Computed values

Compound & Space group & System & observed & Functional & Remark & Result \\
\hline
NdBi2O4Br & P4/mmm & interstitial H, in the growth that favours it most & - & r²SCAN with HSE06 band edges & - & formation energy with Fermi level at valence band top (charge +1) -1.12 eV; formation energy with Fermi level at valence band top (charge 0) 1.01 eV; formation energy with Fermi level at valence band top (charge -1) 3.80 eV \\
rock salt rubidium fluoride & #225 & - & electronic permittivity 1.93 & r2SCAN & - & strongest Raman line efficiency 0 ×10⁻⁹ per cm per sr; total Raman efficiency 0 ×10⁻⁹ per cm per sr; mean electronic permittivity 2.04 \\
Al2SiO5 & Pnnm & at 16 GPa & Al2SiO5 (andalusite, Pnnm) at ambient pressure: refractive index 1.639 (at 589 nm, mean of principal indices) & LAK & - & onset of strong absorption (10 per μm) 8.421 eV; reflectance at 589 nm 5.428 %; refractive index at 589 nm 1.607; extinction coefficient at 589 nm 0.000; refractive index at 193 nm 1.756; extinction coefficient at 193 nm 0.019 \\
Ba$_{4}$InTaO$_{8}$ & #65 & - & - & r2SCAN & - & electron Frohlich coupling 2.40; electron polaron binding 140 meV; electron polaron mass 0.90 m_e; hole Frohlich coupling 4.34; hole polaron binding 261 meV; hole polaron mass 5.3 m_e \\
Ca$_{2}$HfS$_{4}$ & #65 & - & - & r2SCAN & - & rms displacement at 298 K (S, a) 0.091 Å; rms displacement at 298 K (S, b) 0.089 Å; rms displacement at 298 K (S, c) 0.085 Å \\
MgCdSe2 & P-4m2 & - & - & r²SCAN+rVV10 and r²SCAN & - & electron Frohlich coupling 0.606; electron polaron binding 18 meV; electron polaron mass 0.19 m_e; hole Frohlich coupling 1.31; hole polaron binding 40 meV; hole polaron mass 1.0 m_e \\
CaPt2Al2 & P4/nmm & - & - & r2SCAN & - & states at the Fermi level per eV per atom of its element (Ca 3d) 0.46; states at the Fermi level per eV per atom of its element (Pt 5d) 0.23; states at the Fermi level per eV per atom of its element (Al 3p) 0.53 \\
I4/mcm W2B(001) on Fd-3m C(100) & - & - & - & r²SCAN+rVV10 & - & shortest distance across 2.11 Å \\
Mg$_{3}$Ge$_{9}$B$_{36}$C & #160 & - & - & r2SCAN & - & bulk modulus 155 GPa \\
CaMg$_{4}$Ga$_{2}$ & #65 & - & - & r2SCAN & - & interband ε2 (3 eV) 9.9; interband ε2 (5 eV) 2.7 \\
GaNbSbO₅ & C2/c, monoclinic & - & - & r²SCAN+rVV10 & - & computed band gap 0.47 eV \\
NbRh$_{2}$Sn & #139 & - & - & AM05 & - & density of states within about 0.4 eV of the Fermi level 0.682 states/eV per atom \\
Ca8Mg2Rh & - & (001) film, about 13 Å thick (on the ordered crystal's own axes), with Li for the outermost Ca & - & HSE06 & - & computed band gap 0.00 eV \\
MgLuAlO$_{4}$ & #74 & under uniaxial strain of +2% in the [010] direction & - & r²SCAN+D3(BJ)-ATM & - & mean electronic relative permittivity 3.354; long-wavelength refractive index (mean over directions) 1.831 \\
VMnNiIr & Pmmm & - & - & r2SCAN & - & elastic constant (C44) 156 GPa; elastic constant (C55) 142 GPa; elastic constant (C66) 111 GPa \\
hexagonal Mo$_{2}$GaC(10$\bar{1}$0) on top of hexagonal ScAl$_{3}$C$_{3}$(0001) & - & - & - & r²SCAN+rVV10 with HSE06 band edges & this method failed a lab check: a barrier's change between two metals on one substrate & electron barrier 0.81 eV; hole barrier -0.08 eV \\